First-principles data

Q: What does r2SCAN give for Sn on Al's site in amorphous Zr2Al2O7 (mean over sites, Fermi level at the valence band's top, against grey Sn and fcc Al) (remark: the same calculation in HSE06 failed its lab check; a learned potential made the glass)?
A: The defect formation enthalpy in charge state +1 is 2.67 eV, the defect formation enthalpy in charge state 0 is 5.69 eV and the defect formation enthalpy in charge state -1 is 8.05 eV.

Task: estimate the r2SCAN+rVV10 result for AuAlTe [C2/m] (at 600 K).
Answer: median v_g (heat carriers, lowest-κ direction) 0.86 km/s and median heat-carrier lifetime in the least thermally conductive direction 13 ps

Q: What does MACE-MPA-0 (machine-learned potential) give for PtZnAg₂ [P4mm]?
A: The bulk elastic modulus is 102 GPa.

Q: What does r2SCAN give for La₃FeAlS₇ [P6₃]?
A: The mean net atomic charge of La from Bader analysis is 1.96 e, the mean net atomic charge of Fe from Bader analysis is 1.08 e, the mean net atomic charge of Al from Bader analysis is 2.35 e and the mean net atomic charge of S from Bader analysis is -1.33 e.

Q: What does r2SCAN give for Tl2Ag2PdO6 [C2/m]?
A: The average Bader volume of Tl is 16.7 Å^3, the average Bader volume of Ag is 23.6 Å^3, the average Bader volume of Pd is 10.7 Å^3 and the average Bader volume of O is 13.1 Å^3.

Task: estimate the optB86b-vdW result for MgTi₂Rh [P4mm] (at 6 GPa).
Answer: volume 15.6 Å3/atom

Task: estimate the r2SCAN+rVV10 result for botallackite (Cu₂(OH)₃Cl).
Answer: single-crystal elastic constant C11 82.4 GPa, single-crystal elastic constant C12 38.3 GPa, single-crystal elastic constant C13 27.6 GPa, single-crystal elastic constant C22 129 GPa, single-crystal elastic constant C23 27.5 GPa and single-crystal elastic constant C33 66.6 GPa

Q: What does r2SCAN+rVV10 give for FeTiTe [F-43m]?
A: The bulk elastic modulus is 162 GPa.

Task: estimate the PBEsol result for the (100) surface of KP [P2₁2₁2₁] (9.0 Å film).
Answer: surface IP 2.56 eV

Task: estimate the r2SCAN+rVV10 shifted to the HSE06 gap result for C₂₂H₂₄Cl₂N₂O₄ [P-1].
Answer: theoretical absorption onset relative to the band gap 0.74 eV, lowest photon energy with direct absorption coefficient α_dir ≥ 10 μm⁻¹ 3.48 eV, 589 nm absorption coefficient due to k-conserving transitions 0.00 per μm and ideal solar cell efficiency η (thickness L = 0.5 μm, direct absorption) 1.9 %

Task: estimate the r2SCAN result for Hf₃Mn₂Ga₆ [Pmmn].
Answer: ρλ product along the least favorable axis 50.1 ×10⁻¹⁶ Ω m²

Q: What does HSE06 give for AcFeHfO5 [C2/c]?
A: The theoretical direct gap E_g^dir is 4.43 eV and the theoretical band-gap energy (incl. SOC) is 4.41 eV.

Task: estimate the HSE06+SOC result for holes in Sr2(CN2)F2 [P-3m1] (remark: The holes are so heavy that they may hop rather than move in bands, which the calculation assumes).
Answer: S (900 K, doping 1e+18 cm⁻³) 905 μV K⁻¹, S (900 K, doping 1e+19 cm⁻³) 707 μV K⁻¹, S (900 K, doping 1e+20 cm⁻³) 508 μV K⁻¹ and S (900 K, doping 1e+21 cm⁻³) 308 μV K⁻¹

Task: estimate the r2SCAN result for Ca2Cu3 [Immm].
Answer: DOS(E_F) 0.46 per eV per atom

Task: estimate the HSE06 result for Rb₃Sc₂NpTe₆ [C2/m].
Answer: theoretical direct gap E_g^dir 1.73 eV

Task: estimate the r2SCAN result for Ag₂TiF₇ [C2/c].
Answer: bulk elastic modulus 51 GPa

Task: estimate the r2SCAN result for Rb5Hf2F13 [C2/m].
Answer: electron occupation of the 4p subshell per rubidium atom 6.0, mean energy of the filled rubidium 4p states measured from the valence band edge -6.82 eV, electron occupation of the 5d subshell per hafnium atom 1.4, mean energy of the filled hafnium 5d states measured from the valence band edge -2.40 eV, electron occupation of the 2p subshell per fluorine atom 5.7 and mean energy of the filled fluorine 2p states measured from the valence band edge -1.29 eV

Q: What does r2SCAN+rVV10 give for I-42d SiO2(100) on P-4m2 InGaP2(100) [zincblende (110)]?
A: The shortest nearest-neighbour distance across the interface is 1.83 angstrom.

Q: What does r2SCAN give for the (001) surface of monoclinic TiO (outermost layer half a layer of O, subsurface TiO)?
A: The outward displacement of the outermost O atoms relative to the slab centre is -0.25 angstrom.

Task: estimate the r2SCAN+U result for CrSnF₄ [I4₁md].
Answer: spontaneous electric polarisation (P_s) 76.4 μC cm⁻² and upper bound on the polarization switching barrier 186 meV per atom

Task: estimate the HSE06 result for B₆As₃PSb₂ [P1].
Answer: theoretical E_gap 1.36 eV

Task: estimate the SevenNet-l3i5+D3(BJ) (machine-learned potential) result for IrSF [P3m1] (at 6 GPa).
Answer: lowest optical phonon frequency at Γ (imaginary shown as negative) 179.3 cm^-1

Q: What does r2SCAN give for Hf₂Ni [I4/mcm]?
A: The ρλ product along the least favorable axis is 33.2 ×10⁻¹⁶ Ω m².

Q: What does AMSET without the carriers' screening of phonons (r2SCAN's bands fitted to HSE06's, with spin-orbit coupling) give for CuAu3Ga2Al2Te8 [P-4] (temperature: 600, bands: hse06, carriers: holes, doping: 19)?
A: The thermoelectric power from AMSET for 10¹⁹ holes/cm³ at 600 K is 355 μV K⁻¹, the maximum p-type power factor at 600 K from AMSET is 17.3 μW/(cm K²), the (S²σ)_max for hole doping along the highest-PF axis (AMSET, T = 600 K) is 18.3 μW/(cm K²), the ratio of the maximum p-type power factor along the best axis to the worst-axis power factor at the same carrier concentration (AMSET, 600 K) is 1.2 and the maximum p-type thermoelectric figure of merit at 600 K (assumed κ_L) is 0.69.

Q: What does r2SCAN+U give for Zn₂CoF₆ [C2/c]?
A: The shear modulus is 25.6 GPa, the modulus of elasticity in tension is 68.4 GPa, the negative ratio of transverse to axial strain is 0.34, the mass density is 4.87 g/cc, the bulk modulus of elasticity is 65.1 GPa and the universal anisotropic index is 1.3.

Task: estimate the r2SCAN result for Ti₄Bi₂P [I4/mcm].
Answer: ρλ product along the least favorable axis 30.5 ×10⁻¹⁶ Ω m²

Q: What does r2SCAN give for DyIr₃B₂ [P6/mmm]?
A: The average interband ε₂ between 800 and 2500 nm is 30.

Q: What does r2SCAN give for Rh₃CuGa₂ [P-3m1]?
A: The real part of the dielectric function at 633 nm is 0.36 and the imaginary permittivity ε″ at 633 nm is 17.

Task: estimate the PBEsol+SOC result for W₃Si₂ [P4/mbm] (+2% biaxial strain in the (001) plane).
Answer: DOS within ~0.2 eV of E_F 0.552 states/eV per atom

Q: What does HSE06 give for NaCa₃(CO₃)₄ [R32]?
A: The theoretical E_gap is 0.00 eV.

Task: estimate the r2SCAN+rVV10 result for BeTe (110) [F-43m] with an InGaP₂ (112) [P-4m2] [zincblende (110)] overlayer.
Answer: interfacial separation energy per unit area 1.52 J/m^2, smallest atom-to-atom distance between the two slabs 2.13 angstrom and interface dipole energy 0.02 eV

Q: What does LDA give for PbZrN₂ [R-3m]?
A: The volume is 14.3 Å3/atom.